Computed values

formula  space group  system  theory  remark  result
SrZn2(AsO4)2  P21/c, No. 14  Sr_{Zn} defect, 4e (0.43, 0.07, 0.72)  DD-RSH-CAM  -  ε(2+/+) − Ev 1.37 eV; Ec − ε(2+/+) 6.33 eV; ε(+/0) − Ev 2.31 eV; Ec − ε(+/0) 5.39 eV
4H-SiC  P63mc  Si on C's site next to interstitial C  DFT-r2SCAN  Si_C–C_i(+2) has rearranged away from the named sites  ε(2+/0) − Ev 1.87 eV
ScWN3  P21/m  interstitial W  r2SCAN with HSE06 band edges  further charges may be stable  ε(4+/3+) − Ev 1.46 eV; Ec − ε(4+/3+) 1.12 eV
C2H5NaO6P2Zn  P21/c, No. 14  Cl_{O} defect, 4e (0.38, 0.54, 0.08)  r2SCAN+rVV10 with HSE06 band edges  -  ε(+/−) − Ev 3.91 eV; Ec − ε(+/−) 2.67 eV
α-quartz GeO2  -  (Hf_{Ge}–V_{Ge}) defect complex  DFT-r2SCAN  -  ε(0/−) − Ev 2.04 eV
I-Cu2WS4  I-42m, No. 121  V_{Cu} defect  r2SCAN+rVV10 with HSE06 band edges  -  ε(0/−) − Ev 0.20 eV; Ec − ε(0/−) 2.13 eV
2H-WSe2  P63/mmc, No. 194  (P_{Se}–V_{W}) defect complex  DFT-r2SCAN  P_Se–v_W(+1) can rearrange into a lower defect; P_Se–v_W(0) can rearrange into a lower defect; P_Se–v_W can rearrange into a lower defect  ε(+/0) − Ev -0.11 eV
Cu2AlBS4  I-4, No. 82  Si_{Al} defect  DFT-HSE06  -  ε(+/−) − Ev 2.25 eV; Ec − ε(+/−) 0.75 eV
SrGa2O4  P21/c, No. 14  Li_{Sr} defect, 4e (0.22, 0.61, 0.23)  r2SCAN with HSE06 band edges  further charges may be stable  ε(0/−) − Ev 1.59 eV; Ec − ε(0/−) 2.94 eV
BaLa2PtO5  P4/mbm, No. 127  N_{O} defect, on the crystallographic 8k site with (x, y, z) = (0.36, 0.86, 0.25)  r2SCAN with HSE06 band edges  -  ε(+/0) − Ev 1.05 eV; Ec − ε(+/0) 2.62 eV; ε(0/−) − Ev 1.42 eV; Ec − ε(0/−) 2.25 eV
olivine-type Mg2GeS4  -  Ge_{i} defect  DFT-HSE06  further charges may be stable  ε(4+/2+) − Ev 0.55 eV; Ec − ε(4+/2+) 2.95 eV; ε(2+/0) − Ev 2.14 eV; Ec − ε(2+/0) 1.35 eV
antiferrodistortive SrTiO3  -  N_{O} defect, at (0, 0, 0.25), Wyckoff 4a  DFT-HSE06  By its imaginary polar vibration the perfect crystal would distort at 0 K, and these numbers are for the undistorted form  ε(3+/2+) − Ev 1.11 eV; Ec − ε(3+/2+) 2.28 eV